{"compound": "Au1 Ge1 Sr1", "space_group": "#187", "method": "DFT (PBE)", "net magnetic moment μ [μB per atom]": 0.00}
{"compound": "Dy1 Ga2 Pd1", "space_group": "#63", "method": "DFT (r2SCAN)", "remark": "4f moments left out", "net magnetic moment μ [μB per atom]": 0.00}
{"compound": "Cs1 Cu3 O2", "space_group": "#164", "method": "hybrid DFT (HSE06)", "net magnetic moment μ [μB per atom]": 0.00}
{"compound": "RbIrTcF6", "space_group": "F-43m", "method": "DFT (r2SCAN)", "net magnetic moment μ [μB per atom]": 0.00}
{"compound": "ScNiGa2", "space_group": "Cmcm", "method": "DFT (r2SCAN)", "net magnetic moment μ [μB per atom]": 0.00}
{"compound": "germylrubidium", "space_group": "#160", "method": "r²SCAN+rVV10", "net magnetic moment μ [μB per atom]": 0.00}
{"compound": "ScBe2", "space_group": "P63/mmc", "method": "rev-vdW-DF2", "net magnetic moment μ [μB per atom]": 0.00}
{"compound": "Pt1 Sc1", "space_group": "#198", "method": "DFT (r2SCAN)", "net magnetic moment μ [μB per atom]": 0.00}
{"compound": "Ag1 Ir1 S2", "space_group": "#160", "method": "DFT (r2SCAN)", "net magnetic moment μ [μB per atom]": 0.00}
{"compound": "In1 K1 Te2", "space_group": "#140", "method": "DFT (r2SCAN)", "net magnetic moment μ [μB per atom]": 0.00}
{"compound": "Au1 Te2 Y1", "space_group": "#113", "method": "r²SCAN+rVV10", "net magnetic moment μ [μB per atom]": 0.00}
{"compound": "Ac1 Ag2 K1 Te4", "space_group": "#107", "method": "r²SCAN+rVV10", "net magnetic moment μ [μB per atom]": 0.00}
{"compound": "Al1 Eu1 Gd1 O4", "space_group": "#107", "method": "DFT (PBE)", "net magnetic moment μ [μB per atom]": 0.00}
{"compound": "F5 Ni1 Rb2", "space_group": "#123", "method": "DFT (r2SCAN)", "remark": "the magnetic order is undecided", "net magnetic moment μ [μB per atom]": 0.00}
{"compound": "C1 Te1 Y2", "space_group": "#166", "method": "DFT (r2SCAN)", "net magnetic moment μ [μB per atom]": 0.00}
{"compound": "Ba2 In1 S5 Y1", "space_group": "#36", "method": "DFT (PBE)", "net magnetic moment μ [μB per atom]": 0.00}
{"compound": "Cl6 Cr1 Cs2 Sn1", "space_group": "#15", "method": "r²SCAN+U+rVV10", "remark": "the magnetic order is undecided", "net magnetic moment μ [μB per atom]": 0.40}
{"compound": "B1 Si3 Zr5", "space_group": "#193", "method": "DFT (r2SCAN)", "net magnetic moment μ [μB per atom]": 0.00}
{"compound": "platinum monoboride", "space_group": "#187", "method": "DFT (PBE)", "net magnetic moment μ [μB per atom]": 0.00}
{"compound": "I4 In4 Sn1 Te1", "space_group": "#79", "method": "r²SCAN+rVV10", "net magnetic moment μ [μB per atom]": 0.00}
{"compound": "NaSr3SbO6", "space_group": "R-3c", "method": "DFT (r2SCAN)", "net magnetic moment μ [μB per atom]": 0.00}
{"compound": "F6 K1 Mo1 V1", "space_group": "#47", "method": "r²SCAN+U+rVV10", "net magnetic moment μ [μB per atom]": 0.00}
{"compound": "antifluorite sodium selenide", "space_group": "#225", "method": "DFT (PBE)", "net magnetic moment μ [μB per atom]": 0.00}
{"compound": "B2 Ni1 W2", "space_group": "#71", "method": "DFT (PBE)", "net magnetic moment μ [μB per atom]": 0.00}